Computed values

HfTe₅ [Cm] by r²SCAN+rVV10 and r²SCAN → average electronic dielectric constant 22.14
CuNi₄Y₂Ge₃ [P4̄m2] by DFT (r2SCAN) → Im ε_inter at ħω = 3 eV 8.1, Im ε_inter at ħω = 5 eV 7.3
PbFeCa₂O₆ [I4/m] by DFT-PBEsol (remark: not the ground state; without LO-TO splitting) → top zone-centre optical mode 614 1/cm
Na₂ZnO₄H₄ [P2₁/c] by DFT (r2SCAN) → ΔE(VB1–VB2) 0.00 eV
Ni₅CaSb₃ [Cmcm] by DFT (r2SCAN) → unscreened free-carrier plasma energy ħω_p 2.78 eV, minimum unscreened ħω_p over polarizations 2.41 eV, lowest plasmon frequency 15.56 eV, plasmonic figure of merit −ε′/ε″ at 633 nm 0.42, solar absorptivity of the opaque material 43 %, daylight transmittance of a 10 nm film 37 %
MnGaIrO6 [C2/c] by r²SCAN+U → critical temperature for antiferromagnetic order 240 K, T_MF 483 K, paramagnetic Curie temperature θ_p -369 K
PtRhO4 [P2/m] by DFT (r2SCAN) → elastic stiffness constant C11 252 GPa, elastic stiffness constant C12 138 GPa, elastic stiffness constant C13 220 GPa, elastic stiffness constant C22 498 GPa, elastic stiffness constant C23 176 GPa, elastic stiffness constant C33 322 GPa
Sb₄S₃Se₃ [Pmc2₁], sheet, 1 layer by r²SCAN+D3(BJ) → cleaving energy 0.48 J m⁻²
Al₂In₃As₅ [R3m] by PET-OMat-S (machine-learned potential) → lattice thermal conductivity (κ_xx + κ_yy + κ_zz)/3 at 300 K 14.63 W/m-K, κ_ph(300 K) perpendicular to the c axis 17.51 W/m-K, average lattice thermal conductivity of the isotopically pure crystal at 300 K 14.64 W/m-K
B2 ScMg [Pm-3m], (210) surface by DFT (r2SCAN) → surface formation energy 1.17 J m⁻²
CrGdCl₆ [C2] by r²SCAN+U+rVV10 → formation energy per atom -1.97 eV/atom
Ti2O(PO4)2 [P-1], holes by r²SCAN + SOC (remark: The holes are so heavy that they may hop rather than move in bands, which the calculation assumes) → maximum PF/τ at 300 K 3.6 ×10¹⁰ W/(m K² s), maximum PF/τ at 600 K 3.4 ×10¹⁰ W/(m K² s), maximum PF/τ at 900 K 4.8 ×10¹⁰ W/(m K² s)